First-principles data

When Pd2Ga is calculated with DFT (r2SCAN), the ΔV/V on formation from the elements is -10.68 %, the formation enthalpy is -189.42 kJ/mol, the energy above competing phases is -10.05 kJ/mol, the Young's modulus is 134.700 GPa, the bulk elastic modulus is 165.3 GPa and the shear modulus of elasticity is 49.4 GPa.